strontium orthogermanate (Sr2GeO4) in Fddd, substitutional C impurity at the O site by r2SCAN with HSE06 band edges (remark: further charges may be stable) -> (1+/0) charge transition level above the VBM 2.99 eV, (1+/0) charge transition level below the CBM 2.24 eV, (0/1-) charge transition level above the VBM 3.70 eV, (0/1-) charge transition level below the CBM 1.53 eV, (1-/2-) charge transition level above the VBM 4.86 eV, (1-/2-) charge transition level below the CBM 0.37 eV
ScCo4P2 (scandium cobalt phosphide) in P4_2/mnm by DFT-r2SCAN -> bulk modulus 190 GPa
LaAsS3 in Pna2_1 by DFT-r2SCAN -> size of the As NMR quadrupolar coupling CQ 92.0 MHz, frequency of the uppermost As NQR line 46.5 MHz
K2Pb2Te3 (potassium lead telluride) in Pnma, (001) facet by r2SCAN+rVV10 -> valence band maximum below the vacuum level 4.07 eV
Sr2Pd6CuSi (strontium palladium copper silicide) in C2/m by DFT-r2SCAN -> average Bader charge of Sr 1.42 e, average Bader charge of Pd -0.62 e, average Bader charge of Cu -0.08 e, average Bader charge of Si 0.93 e
CrGe4 (chromium germanide) in Pmma by DFT-r2SCAN -> maximum atomic magnetic moment μ_max 2.63 μB, magnetisation μ0M 0.00 T, absolute value of the spin polarization at EF 0.00 %
yttrium hexaboride (YB6) in Pm-3m, substitutional Cd impurity at the Y site, substituted fraction x = 1/8 by DFT-PBEsol -> density of states within about 0.4 eV of the Fermi energy 0.131 states/eV per atom
Sc3B4C(111) in C2/m by DFT-r2SCAN -> surface energy 2.38 J/m2
GaSbO3 in R-3, at T = 600 K by r2SCAN+rVV10 -> percentage ratio of third-order to harmonic forces under classical thermal sampling 22, % of heat-carrying phonon scattering from 4ph processes 7, percentage contribution of tunneling to thermal conductivity 4
MgGa5 intermetallic in Cmmm by DFT-r2SCAN (remark: elastically unstable) -> calculated density 5.77 g/cm³
Y2NbRu5B2 in P4/mbm by DFT-r2SCAN -> number of electrons in occupied 2p states per B atom 2.3, occupied B 2p band center relative to the Fermi level -3.64 eV
Au3In2Sn2 in C2/m by DFT-r2SCAN -> elastic constant C46 -7.2 GPa